Crystal & Space group & Case & Method & Remark & Result \\
\hline
HfSnSi$_{2}$O$_{7}$ & C2 & O vacancy (VO), Wyckoff 4c, x = 0.14, y = 0.19, z = 0.26 & r²SCAN with HSE06 band edges & - & unpaired-electron count n$_{unp}$ at a net charge of +2 0.00; unpaired-electron count n$_{unp}$ at a net charge of 0 0.00; unpaired-electron count n$_{unp}$ at a net charge of -1 1; unpaired-electron count n$_{unp}$ at a net charge of -2 0.00 \\
alpha-quartz silica & P3$_{2}$21 & C substituting for Si (CSi) & r²SCAN with HSE06 band edges & - & unpaired-electron count n$_{unp}$ at a net charge of +1 1; unpaired-electron count n$_{unp}$ at a net charge of 0 0.00; unpaired-electron count n$_{unp}$ at a net charge of -2 0.00 \\
silicon disulfide & P2$_{1}$/c & O substituting for S (OS), site multiplicity 4, Wyckoff letter e, coordinates 0.25 0.14 0.49 & r²SCAN+rVV10 with HSE06 band edges & - & unpaired-electron count n$_{unp}$ at a net charge of +1 1; unpaired-electron count n$_{unp}$ at a net charge of 0 0.00 \\
wolframite-type ScNbO4 & P2/c & Mg on Sc's site & r²SCAN with HSE06 band edges & further charges may be stable & unpaired-electron count n$_{unp}$ at a net charge of +3 0.00; unpaired-electron count n$_{unp}$ at a net charge of 0 1; unpaired-electron count n$_{unp}$ at a net charge of -1 0.00 \\
BeSnAsP & I2$_{1}$2$_{1}$2$_{1}$ & Be vacancy (VBe) & r²SCAN with HSE06 band edges & - & unpaired-electron count n$_{unp}$ at a net charge of +2 0.00; unpaired-electron count n$_{unp}$ at a net charge of +1 1; unpaired-electron count n$_{unp}$ at a net charge of 0 0.00; unpaired-electron count n$_{unp}$ at a net charge of -2 0.00 \\
barium magnesium carbonate & R-3 & Ba vacancy (VBa) & r²SCAN with HSE06 band edges & further charges may be stable & unpaired-electron count n$_{unp}$ at a net charge of -1 1; unpaired-electron count n$_{unp}$ at a net charge of -2 0.00 \\
Au$_{3}$ScO$_{6}$ & P-1 & Cl substituting for O (ClO), 2i Wyckoff site with reduced coordinates (0.24, 0.69, 0.15) & r²SCAN with HSE06 band edges & - & unpaired-electron count n$_{unp}$ at a net charge of +1 0.00; unpaired-electron count n$_{unp}$ at a net charge of 0 1 \\
Ag$_{2}$CdO$_{4}$ & I4$_{1}$/a & O vacancy (VO) & r²SCAN with HSE06 band edges & - & unpaired-electron count n$_{unp}$ at a net charge of +2 0.00; unpaired-electron count n$_{unp}$ at a net charge of +1 1; unpaired-electron count n$_{unp}$ at a net charge of 0 0.00; unpaired-electron count n$_{unp}$ at a net charge of -1 1 \\